Q: What does r2SCAN meta-GGA give for HfMg4Sc5 (space group P4/mmm)?
A: The bulk modulus is 55 GPa.

Task: estimate the r2SCAN+SOC result for MnZnRb2F6 (space group Fm-3m).
Answer: magnetic anisotropy constant -0.034 MJ/m³ and magnetic anisotropy energy -0.031 meV per magnetic atom

Q: What does HSE06 hybrid DFT give for ScCuBaSe3 (space group P2_1/m)?
A: The computed band gap is 1.24 eV.

Q: What does r2SCAN meta-GGA give for NbTa2ScC4 (space group P2/m)?
A: The plasma frequency is 5.43 eV, the rms Fermi velocity is 6.74 ×10⁵ m/s, the resistivity times mean free path is 11.8 ×10⁻¹⁶ Ω m², the lowest plasma frequency is 5.10 eV, the highest plasma frequency is 5.76 eV and the resistivity times mean free path along best axis is 10.6 ×10⁻¹⁶ Ω m².

Task: estimate the r2SCAN meta-GGA result for Au3CuTi4 (space group P4mm).
Answer: resistivity times mean free path along worst axis 26.2 ×10⁻¹⁶ Ω m²

Q: What does HSE06 hybrid DFT give for Bi4Se3S3 (space group Pmc21)?
A: The computed least direct gap is 1.68 eV, the computed band gap with spin-orbit coupling is 1.11 eV and the computed least direct gap with spin-orbit coupling is 1.12 eV.

Q: What does r2SCAN meta-GGA give for MgAs2O6 (space group P6_3/mcm)?
A: The hole mass (in the ab plane) is 30 m_e and the hole mass (along c) is 0.93 m_e.

Task: estimate the r2SCAN meta-GGA result for HfZn2O4 (space group C2/m).
Answer: quadrupole coupling size (Hf) 1542 MHz and highest NQR line (Hf) 326 MHz

Task: estimate the LAK result for CsHg4Bi3 (space group P4/mmm).
Answer: volume 38.4 Å³ per atom

Task: estimate the r2SCAN meta-GGA result for MnAl3 (space group I4/mmm).
Answer: bulk modulus 80 GPa

Task: estimate the r2SCAN+U+rVV10 result for Rb2CuVBr6 (space group P-3m1).
Answer: mean Bader basin volume (Rb) 28.5 Å³, mean Bader basin volume (Cu) 12.2 Å³, mean Bader basin volume (V) 10.2 Å³ and mean Bader basin volume (Br) 34.3 Å³

Task: estimate the r2SCAN+U result for double perovskite WNiBa2O6.
Answer: sizes of spin moments (with spin-orbit coupling, Ni) 1.73 μB

Q: What does r2SCAN+U+rVV10 give for MnSrCsCl6 (space group C2)?
A: The computed least direct gap is 0.96 eV.

Task: estimate the r2SCAN+rVV10 result for a film of P4/mmm MnAl(001) on Fm-3m NaCl(100).
Answer: shortest distance across 3.33 Å and interface dipole 0.905 eV

Q: What does DFT (PBEsol) give for Al5Sb3Te3 (space group Pmm2)?
A: The electron effective mass is 0.20 electron masses.

Q: What does r2SCAN meta-GGA give for In (space group Cmcm)?
A: The magnetic moment is 0.00 μB per atom.

Q: What does r2SCAN meta-GGA give for PtRhRuMo (space group Pmmm)?
A: The plasma frequency is 6.08 eV, the rms Fermi velocity is 4.76 ×10⁵ m/s, the resistivity times mean free path is 6.96 ×10⁻¹⁶ Ω m², the lowest plasma frequency is 6.02 eV, the highest plasma frequency is 6.16 eV and the resistivity times mean free path along best axis is 6.82 ×10⁻¹⁶ Ω m².

Q: What does r2SCAN+SOC give for AgCs5F6 (space group C2/m)?
A: The r2SCAN gap with the coupling is 3.65 eV.

Q: What does r2SCAN meta-GGA give for Cu2EuSi2 (space group I4/mmm)?
A: The electrons per atom (filled shells, Eu 5d) is 2.1, the band centre from the Fermi level (filled shells, Eu 5d) is -3.37 eV, the electrons per atom (filled shells, Eu 4f) is 6.7, the band centre from the Fermi level (filled shells, Eu 4f) is -0.39 eV, the electrons per atom (filled shells, Cu 3d) is 9.7 and the band centre from the Fermi level (filled shells, Cu 3d) is -3.59 eV.

Task: estimate the r2SCAN meta-GGA result for LiVOsGe (space group F-43m).
Answer: energy above hull 0.0 meV/atom, cohesive energy 4.93 eV/atom, density 10.2 g/cm³ and formation energy with spin-orbit coupling -0.357 eV/atom

Q: What does HSE06 hybrid DFT give for C30H24CoN8O10 (space group P-1)?
A: The sizes of the largest moments within atomic spheres (N) is 0.11 μB.

Q: What does r2SCAN+rVV10 give for a film of R-3m PdCoO2(01-12) on F-43m AlSb(110)?
A: The shortest distance across is 1.78 Å and the interface dipole is 0.632 eV.

Task: estimate the r2SCAN meta-GGA result for NaRaYB2O6 (space group R-3).
Answer: mean Bader basin volume (Na) 9.9 Å³, mean Bader basin volume (Ra) 28.1 Å³, mean Bader basin volume (Y) 12.3 Å³, mean Bader basin volume (B) 1.7 Å³ and mean Bader basin volume (O) 16.9 Å³

Q: What does r2SCAN+rVV10 give for La3GeN (space group P4/mbm)?
A: The mean interband ε2 from 800 to 2500 nm is 19.